Calculated properties

r2SCAN+rVV10 run on amorphous tin tungsten indium oxide (Sn0.73W0.19In0.08O2.15) (remark: a learned potential made the glass; this method failed its lab check; its conductivities tend to be low) finished: thermal conductivity at 600 K from Allen-Feldman theory = 0.731 W m-1 K-1
r2SCAN+rVV10 run on amorphous Zr53La26Ti12Si9 oxide (remark: a learned potential made the glass; this method failed its lab check; its conductivities tend to be low) finished: thermal conductivity at 100 K from Allen-Feldman theory = 0.428 W m-1 K-1, thermal conductivity at 150 K from Allen-Feldman theory = 0.597 W m-1 K-1, thermal conductivity at 200 K from Allen-Feldman theory = 0.718 W m-1 K-1, thermal conductivity at 250 K from Allen-Feldman theory = 0.803 W m-1 K-1, thermal conductivity at 400 K from Allen-Feldman theory = 0.934 W m-1 K-1, thermal conductivity at 500 K from Allen-Feldman theory = 0.974 W m-1 K-1